rock-salt calcium telluride [Fm3̄m] was studied in LDA, where its volume of the conventional unit cell (8 atoms) equals 240.8 Å³ and its volume per atom equals 30.10 Å³.
Within r2SCAN, Bi1 Br1 Sb1 Se1 [R3̄m] is found to have a volume of the conventional unit cell (hexagonal axes) of 828.2 Å³ and a number of formula units Z of 6.
Br1 Sb1 Sr1 [Fdd2] was studied in SevenNet-0 (machine-learned potential), where its volume of the conventional unit cell (24 atoms) equals 869.6 Å³.
Cd3 Pb1 S4 [Cm] was studied in MACE-MPA-0 (machine-learned potential), where its volume of the conventional unit cell equals 438.6 Å³ and its number of atoms in the cell equals 16.
Ag1 Cu2 S2 Ta1 Te2 [P2] was studied in PBE, where its volume of the conventional unit cell (Z = 1) equals 209.9 Å³.
Within r2SCAN, V3Ga2Al [Cmmm] is found to have a volume of the conventional unit cell (12 atoms) of 173.4 Å³.
c-boron phosphide was studied in LDA, where its volume of the conventional unit cell (Z = 4) equals 90.54 Å³ and its volume per atom equals 11.32 Å³.
Within rev-vdW-DF2, Bi1 Zn1 [Pmma] is found to have a volume of the conventional unit cell of 187.6 Å³ and a number of atoms in the cell of 8.
Tl2LiMnH6 [P-3m1] was studied in MACE-MPA-0 (machine-learned potential), where its volume of the conventional unit cell (10 atoms) equals 131.3 Å³ and its volume per atom equals 13.13 Å³.
Within LDA, NiTe (nickel(II) telluride) [R3̄m] is found to have a volume of the conventional unit cell (hexagonal axes) of 239.3 Å³ and a number of atoms in the cell of 12.
Within HSE06, KCdYF6 [P312] is found to have a volume of the conventional unit cell (Z = 1) of 170.8 Å³ and a volume per atom of 18.97 Å³.
CrMn2As3 [Pm] was studied in PBE, where its volume of the conventional unit cell equals 350.4 Å³ and its number of atoms in the cell equals 24.
NbO₂Cl (niobium dioxide chloride) [P2₁/m] was studied in optB86b-vdW, where its volume of the conventional unit cell equals 147.4 Å³ and its number of formula units Z equals 2.
In4N2PSb [R3m] was studied in rev-vdW-DF2, where its volume of the conventional unit cell (hexagonal axes) equals 526.7 Å³ and its number of formula units Z equals 3.
Ba1 O6 Se2 Zn1 [P2₁/c] was studied in r2SCAN, where its volume of the conventional unit cell (40 atoms) equals 655.2 Å³.
Within vdW-DF, S2 Se1 Te1 Zr2 [P3m1] is found to have a volume of the conventional unit cell of 168.0 Å³ and a number of atoms in the cell of 6.
Within PBEsol, Ag5 Cl1 S2 [C2/m] is found to have a volume of the conventional unit cell (Z = 2) of 306.4 Å³.
Al2 Co1 Ir1 [Fm3̄m] was studied in PET-OMat-S (machine-learned potential), where its volume of the conventional unit cell equals 204.3 Å³ and its number of formula units Z equals 4.
Within r2SCAN, La2 O10 Ti3 Zn1 [I4̄m2] is found to have a volume of the conventional unit cell of 393.3 Å³ and a number of atoms in the cell of 32.
Within r2SCAN, C1 Ge3 Nd5 [P6₃/mcm] is found to have a volume of the conventional unit cell of 458.8 Å³ and a number of atoms in the cell of 18.
Co2 Mg1 Ni2 O5 [R3̄m] was studied in r2SCAN+U, where its volume of the conventional unit cell (hexagonal axes, 30 atoms) equals 281.4 Å³ and its volume per atom equals 9.380 Å³.
ordered Cd₀.₅Zn₀.₅S [P4̄m2] was studied in LDA, where its volume of the conventional unit cell equals 85.65 Å³ and its number of atoms in the cell equals 4.
F6 Li2 O2 P1 Sb1 [P1] was studied in r2SCAN, where its volume of the conventional unit cell equals 335.3 Å³, its number of formula units Z equals 2 and its volume per atom equals 13.97 Å³.
As1 Fe2 La1 N1 [Cmcm] was studied in MACE-MPA-0 (machine-learned potential), where its volume of the conventional unit cell (20 atoms) equals 289.1 Å³ and its volume per atom equals 14.45 Å³.